According to r2SCAN + spin-orbit coupling, Rb3SbSe4 (space group I-43m) has a SOC-induced split-off energy of the valence band of 0.20 eV, a SOC-induced valence-band spin splitting of 2 meV and a conduction-band spin splitting of 0.00 meV. According to r2SCAN meta-GGA, Mo4N3 (0001) (space group P63/mmc) has an E_vac − EF of 5.87 eV.